First-principles data

Crystal & Space group & Functional & Remark & Energy per atom referenced to the C2/m structure [meV atom⁻¹] \\
\hline
AgBO$_2$ & I$\bar{4}$2d & vdW-DF-C09 & doubtful: it includes the strain energy of another functional's geometry & -40.18 \\
rutile GeO2 & P42/mnm & SevenNet-l3i5 (machine-learned potential) & - & -32.49 \\